First-principles data

1. Sr2MnO3Cl in P4/nmm: r2SCAN+U ρ 4.72 g cm⁻³, energy relative to competing phases 3 meV/atom, N(E<sub>F</sub>) 0.12 per eV per atom
2. LaMnSbO in P4/nmm: r2SCAN+rVV10 ρ 6.47 g cm⁻³, energy relative to competing phases -110 meV/atom, cohesive energy (E<sub>coh</sub>) 5.38 eV atom⁻¹
3. Cu<sub>2</sub>Mn<sub>2</sub>O<sub>5</sub> in C2/m: r2SCAN ρ 4.36 g cm⁻³, energy relative to competing phases 54 meV/atom, cohesive energy (E<sub>coh</sub>) 4.63 eV atom⁻¹, N(E<sub>F</sub>) 0.17 per eV per atom
4. Cs<sub>2</sub>Mn<sub>3</sub>Te<sub>4</sub> in Ibam: PBE ρ 4.90 g cm⁻³, energy relative to competing phases -73 meV/atom, cohesive energy (E<sub>coh</sub>) 3.13 eV atom⁻¹